Rh3CuCa2O8 [Cm] by r²SCAN (remark: without LO-TO splitting) => ω_max(Γ) 620 cm⁻¹
Co5IrNb2 [Amm2] by PET-OMat-S (machine-learned potential) (remark: without LO-TO splitting) => ω_max(Γ) 261 cm⁻¹
HfCrF6 [I4/mmm] by r²SCAN+U (remark: has imaginary modes; without LO-TO splitting) => ω_max(Γ) 662 cm⁻¹
alpha-HoSF by r²SCAN (remark: without LO-TO splitting) => ω_max(Γ) 376 cm⁻¹
NiPt2Rh3 [C2/m] by MACE-MPA-0 (machine-learned potential) (remark: without LO-TO splitting) => ω_max(Γ) 224 cm⁻¹
Mn4Ho8Ba5O21 [I4/m] by r²SCAN+U (remark: without LO-TO splitting) => ω_max(Γ) 610 cm⁻¹
NiSr2BaO4 [C2/c], at 2.5 GPa by MACE-MPA-0+D3(BJ) (machine-learned potential) (remark: without LO-TO splitting) => ω_max(Γ) 540 cm⁻¹
CoMnHfGe [F-43m] by r²SCAN (remark: without LO-TO splitting) => ω_max(Γ) 272 cm⁻¹
Ge5Sn [P-3m1] by r²SCAN (remark: without LO-TO splitting) => ω_max(Γ) 281 cm⁻¹
TaCsSb2O8 [C2/m] by SevenNet-l3i5+D3(BJ) (machine-learned potential) (remark: without LO-TO splitting) => ω_max(Γ) 871 cm⁻¹
CuF3 [P6322], -1% biaxial strain in the (10-10) plane by r²SCAN (remark: without LO-TO splitting) => ω_max(Γ) 544 cm⁻¹
Al3In2As2Sb3 [Imm2], on the lattice of In2Ga3As2Sb3 by PET-MAD-S 1.6 (machine-learned potential) (remark: without LO-TO splitting) => ω_max(Γ) 345 cm⁻¹
CuLiSc4 [Cmmm] by HSE (remark: without LO-TO splitting) => ω_max(Γ) 374 cm⁻¹
Fe2MnGe3 [Cmmm] by PET-OMat-S (machine-learned potential) (remark: without LO-TO splitting) => ω_max(Γ) 304 cm⁻¹
InAl4SbAs4 [R3m], +1% biaxial strain in the (11-20) plane by PET-OMAD-S (machine-learned potential) (remark: without LO-TO splitting) => ω_max(Γ) 355 cm⁻¹
NbScMg2O6 [C2/m] by r²SCAN (remark: without LO-TO splitting) => ω_max(Γ) 805 cm⁻¹